Experimentally, Li2SnO3 (β, C2/c) has a density of 4.98 g/cm³ (single crystal, X-ray density, X-ray diffraction). Li2SnO3 [Cmmm] was studied in HSE, where its cell parameter a equals 4.147 Å, its lattice parameter b equals 9.514 Å, its c equals 3.132 Å, its crystal density equals 4.854 g cm⁻³, its mean nearest-neighbor separation equals 1.980 Å and its shortest O nearest-neighbour distance equals 1.936 Å.
Within r²SCAN+rVV10, Pm-3m TmTl(110) on P21/m HfS3(001) is found to have a d_min (film–substrate) of 2.79 Å and an interface dipole of -0.709 eV.
HfZrCuIn [P4mm] was studied in r²SCAN, where its electronic density of states at the Fermi level N(EF) equals 0.63 per eV per atom.
Within PET-OMAD-S (machine-learned potential), SrCaBiI [R3m] is found to have a minimum optical phonon frequency ω_min at the Γ point (imaginary modes negative) of 47.99 cm^-1.
Within r²SCAN + spin-orbit coupling, YPd2Bi [Fm-3m] (remark: The undoped crystal's own electrons and holes change the coefficient by 10 μV/K or more up to 10²¹ per cm³ at 300 K, up to 10²¹ at 600 K and up to 10²¹ at 900 K, and the second set's often at heavier doping and lower temperature too. Those values hang on the overlap, and on giving electrons and holes the same relaxation time. HSE06 gives these bands no gap) is found to have a carrier concentration n = p in the undoped material at room temperature of 8.3e+20 per cm³, a carrier concentration n = p in the undoped material at 600 K of 9.2e+20 per cm³ and a carrier concentration n = p in the undoped material at 900 K of 1.1e+21 per cm³.
Within HSE, NaAlAs [C2/m] is found to have a theoretical VBM–CBM gap of 0.4 eV.
A neutral S-on-Te antisite in MoVS3Te [P-6m2] (36-atom cell) was studied in LDA, where its electronic density of states near the Fermi level (within about 0.4 eV) equals 0.455 states/eV per atom, its spin polarization ratio near the Fermi energy equals -9.90 %, its M_tot per cell equals 2.933 μ_B and its maximum local spin moment equals 0.610 μ_B.
montebrasite (LiAl(PO4)(OH)) was studied in HSE, where its theoretical VBM–CBM gap equals 7.9 eV.